DFT results

r²SCAN predicts that N5 Nb4 Ta1 (Amm2, orthorhombic) has a volume of the conventional unit cell of 217.1 Å³ and a number of formula units Z of 2.
r²SCAN gives Ti5Sn4 (P63/mcm) a volume of the conventional unit cell of 342.7 Å³ and a number of formula units Z of 2.
r2SCAN+rVV10 gives As3 La6 Sb2 Se1 (C2/m, monoclinic) a volume of the conventional unit cell (Z = 2) of 743.0 Å³.
PBE predicts that BaSn2S5 (Pccn) has a volume of the conventional unit cell of 853.4 Å³, a number of atoms in the cell of 32 and a volume per atom of 26.67 Å³.
r²SCAN predicts that Au1 Co3 (P3, trigonal) has a volume of the conventional unit cell (Z = 20) of 1014 Å³ and a volume per atom of 12.67 Å³.
HSE06 predicts that S1 Sc1 Se1 (C2/m, monoclinic) has a volume of the conventional unit cell of 273.8 Å³, a number of formula units Z of 4 and a volume per atom of 22.82 Å³.
PBEsol gives Cs2 F6 Tl1 W1 (Fm-3m, cubic) a volume of the conventional unit cell (40 atoms) of 821.7 Å³.
PBEsol predicts that Au1 Co4 Lu1 (F-43m, cubic) has a volume of the conventional unit cell (Z = 4) of 319.9 Å³.